Compound, Symmetry, Case, Theory, Remark, Result
Bi3ScO7, "C2221, No. 20", -, r2SCAN meta-GGA, -, number of electrons in occupied 6s states per Bi atom 1.6; centroid of the occupied Bi 6s PDOS (EF = 0) -9.04 eV; number of electrons in occupied 6p states per Bi atom 1.2; centroid of the occupied Bi 6p PDOS (EF = 0) -4.57 eV; number of electrons in occupied 3d states per Sc atom 1.1; centroid of the occupied Sc 3d PDOS (EF = 0) -3.28 eV
Cd6SeTe5, "Pmm2, No. 25", -, r2SCAN meta-GGA, -, crystal density 5.645 g/cm³; mean distance to the closest neighbouring atom 2.780 Å; lattice parameter a 4.591 Å; length of lattice vector b 13.78 Å; c-axis length 6.470 Å; average nearest-neighbor distance at the 4-coordinate Cd site 2.810 Å
MgW2O6, Pmn21, -, r2SCAN+U, -, maximum integrated spin magnetization within an atomic sphere 0.40 μB; mean spin-splitting energy over the uppermost 1 eV of the occupied bands 0.016 eV; mean spin splitting ⟨ΔEs⟩ of the empty bands (lowest 1 eV) 0.021 eV; min E(other magnetic orders) − min E(altermagnetic orders) 3.3 meV per magnetic atom
CsKSeS, "P3m1, No. 156", -, MACE-MPA-0 (machine-learned potential), -, "elastic constant C44 7.93 GPa; Hill-averaged Poisson ratio 0.260; speed of sound (longitudinal, polycrystalline) 2.830 km s⁻¹; aggregate shear-wave velocity VS 1.613 km s⁻¹; θD^el 157.3 K"
CdSiAsP, "I212121, No. 24", -, r2SCAN + spin-orbit coupling, -, S_undoped(900 K) -283 μV/K
Zr3Rh2PdIn2Al, "Amm2, No. 38", -, r2SCAN meta-GGA, -, orbital-resolved DOS at EF for Zr 4d (eV⁻¹ per Zr atom) 0.58; orbital-resolved DOS at EF for Rh 4d (eV⁻¹ per Rh atom) 0.39; orbital-resolved DOS at EF for Pd 4d (eV⁻¹ per Pd atom) 0.15; orbital-resolved DOS at EF for In 5s (eV⁻¹ per In atom) 0.018; orbital-resolved DOS at EF for In 5p (eV⁻¹ per In atom) 0.42; orbital-resolved DOS at EF for Al 3p (eV⁻¹ per Al atom) 0.33
MgRhIn2, Cmcm, -, DFT-LDA, doubtful: it includes the strain energy of another functional's geometry, formation energy from the elements -0.36 eV/atom
NiRhSi, "Pnma, No. 62", chemically disordered alloy, r2SCAN meta-GGA, -, formation energy from the elements -0.64 eV/atom
V3Cl8, C2/m, -, r2SCAN+U+rVV10, -, computed band gap 0.19 eV
lithium cuprate (011), "Immm, No. 71", "top layer Li, then O, from the bulk band edges", HSE06 hybrid DFT, -, surface IP 4.26 eV
CsK(ClO4)2, "R-3m, No. 166", electrons in the conduction band, r2SCAN + spin-orbit coupling, -, (PF/τ)_max (300 K) 3.1 ×10¹⁰ W/(m K² s); (PF/τ)_max (600 K) 8.5 ×10¹⁰ W/(m K² s); (PF/τ)_max (900 K) 15 ×10¹⁰ W/(m K² s)
NaSmTe2, "R-3m, No. 166", at T = 300 K, r2SCAN+rVV10, -, cubic force at classical thermal amplitudes (% of harmonic) 23; four-phonon percentage of the total scattering rate of heat-carrying phonons 13; percentage of κ_lat carried by phonon coherences 3
monocalcium aluminate, "P21/m, No. 11", p-type carriers, r2SCAN + spin-orbit coupling, -, Seebeck coefficient S at room temperature and doping concentration 1e+18 cm⁻³ 595 μV/K; Seebeck coefficient S at room temperature and doping concentration 1e+19 cm⁻³ 397 μV/K; Seebeck coefficient S at room temperature and doping concentration 1e+20 cm⁻³ 200 μV/K; Seebeck coefficient S at room temperature and doping concentration 1e+21 cm⁻³ 48 μV/K
Li2Th2As3O, "P4/nmm, No. 129", -, r2SCAN meta-GGA, -, DOS(EF) (with SOC) 0.14 per eV per atom
MnFeO3, "Cc, No. 9", -, r2SCAN+U, -, formation energy from the elements -1.83 eV/atom
non-crystalline Ge0.39Se0.27S0.22P0.12, -, -, r2SCAN+rVV10, a learned potential made the glass; this method failed its lab check; its conductivities tend to be low, Allen–Feldman (AF) thermal conductivity at room temperature 0.206 W m-1 K-1; Dth at room temperature 0.138 mm²/s
Mg2CoGa, "P63/mmc, No. 194", -, r2SCAN meta-GGA, -, avg. Bader vol. (Mg) 7.0 Å3; avg. Bader vol. (Co) 28.9 Å3; avg. Bader vol. (Ga) 23.7 Å3
Hf2NbTe6, "P-31m, No. 162", -, vdW-DF-cx, -, mean density of states in a window of roughly ±0.4 eV centred on EF 0.532 states/eV per atom; highest phonon frequency at q = 0 for the cell used in the calculation 203.4 1/cm; ΔE_mix vs. P-3m1 HfTe2 and P-3m1 NbTe2 23.68 meV per atom
LaAuSn, P63mc, "(11-20) surface, 9.5 Å film", DFT (PBEsol), -, surface formation energy 1.18 J/m2
InAlPAs, "Pmm2, No. 25", -1.2% (010) biaxial strain, BEEF-vdW, -, volume per atom 24.6 Å^3/atom
Ca6Au5Bi, Cmmm, -, r2SCAN meta-GGA, -, shear modulus μ 23.6 GPa; Young's modulus (Y) 61.3 GPa; ν 0.30; crystal density 8.04 g/cm³; hydrostatic bulk modulus 51.4 GPa; universal anisotropic index 0.09
MnFe2Ru, I4/mmm, -, r2SCAN meta-GGA, -, real part ε1 of the complex permittivity for 633 nm light 12; ε2 at 633 nm 35
Rb2SiSe2S, "C2/m, No. 12", -, HSE06 hybrid DFT, -, computed min. direct gap 3.47 eV; computed electronic band gap Eg with SOC included 3.46 eV
yttrium oxychloride, "Pmmn, No. 59", -, rev-vdW-DF2, -, average electron effective mass 0.91 m0
Hf3C2O, "C2/m, No. 12", -, r2SCAN meta-GGA, -, spectral width of the hyperbolic regime 0.00 eV; mean interband ε″ (800–2500 nm) 28
beta-gallium oxide, -, -, DFT (PBEsol), -, mean nearest-neighbour (NN) distance of gallium for a coordination number of 4 1.907 Å
C11H14BCoF4, "Cc, No. 9", -, r2SCAN+rVV10, -, absolute value of eQV_zz/h at the boron nucleus 0.083 MHz; highest pure quadrupole resonance frequency of boron 0.046 MHz
Rb2Pa2S5, "Cmce, No. 64", -, r2SCAN+rVV10, -, effective DOS Nv (T = 300 K) 1.2e+20 per cm³; splitting between the top valence band and the next same-spin band 0.12 eV; splitting between the highest spin-up and highest spin-down valence states 1.70 eV
SrCu4Zn4, "I4/m, No. 87", -, r2SCAN meta-GGA, -, ρλ figure of merit along the worst transport axis 15.0 ×10⁻¹⁶ Ω m²
CeHg2Co3F12, C2/m, -, r2SCAN+U, -, energy above hull (E_hull) 159 meV per atom; crystal density 4.63 g/cm³
Li3BP2O8, "P-1, No. 2", electrons in the conduction band, HSE06 + spin-orbit coupling, -, (PF/τ)_max (300 K) 3.3 ×10¹⁰ W/(m K² s); (PF/τ)_max (600 K) 9.1 ×10¹⁰ W/(m K² s); (PF/τ)_max (900 K) 16 ×10¹⁰ W/(m K² s)
K3Tl2InI6, Cm, -, DFT-LDA, doubtful: it includes the strain energy of another functional's geometry, ΔE_mix vs. R3m KTlI2 and R3m KInI2 -0.012 meV per atom